First-principles data

AgMnP<sub>2</sub>Se<sub>6</sub> in C2 / r2SCAN+rVV10 / log moment slope with log volume: 0.27 / hydrostatic bulk modulus: 25.6 GPa
RhV<sub>2</sub>S<sub>4</sub> in C2/m / DFT-r2SCAN / log moment slope with log volume: 1.49 / hydrostatic bulk modulus: 94.7 GPa
V3O2Te4 in C2/m / r2SCAN+rVV10 / log moment slope with log volume: 0.13
Ba4AuAsO in Cmcm / r2SCAN+rVV10 / log moment slope with log volume: 1.56 / hydrostatic bulk modulus: 39.9 GPa
EuPtIn in Pnma / DFT-r2SCAN / log moment slope with log volume: 0.04 / hydrostatic bulk modulus: 79.9 GPa
Cr<sub>4</sub>GeSe<sub>8</sub> in F-43m / DFT-r2SCAN / log moment slope with log volume: 0.51 / hydrostatic bulk modulus: 53.7 GPa
Cu<sub>2</sub>InF<sub>6</sub> in C2/m / DFT-r2SCAN / log moment slope with log volume: 0.12 / hydrostatic bulk modulus: 69.6 GPa
ThCo<sub>9</sub>Si<sub>2</sub> in I4<sub>1</sub>/amd / DFT-r2SCAN / log moment slope with log volume: 1.23 / hydrostatic bulk modulus: 159 GPa
Mg2AlTi3S8 in R-3m / DFT-r2SCAN / log moment slope with log volume: 0.25 / hydrostatic bulk modulus: 80.9 GPa
Mn<sub>2</sub>VSe<sub>3</sub> in P2<sub>1</sub>/m / r2SCAN+rVV10 / log moment slope with log volume: 0.23 / hydrostatic bulk modulus: 23.6 GPa
BaFe<sub>2</sub>In<sub>9</sub> in P6/mmm / DFT-r2SCAN / log moment slope with log volume: 1.52 / hydrostatic bulk modulus: 47.8 GPa
Ba<sub>2</sub>RhIn in Cm / r2SCAN+rVV10 / log moment slope with log volume: -10.2 / hydrostatic bulk modulus: 9.5 GPa
V<sub>5</sub>MnSi<sub>2</sub> in P-4m2 / DFT-r2SCAN / log moment slope with log volume: 9.55 / hydrostatic bulk modulus: 175 GPa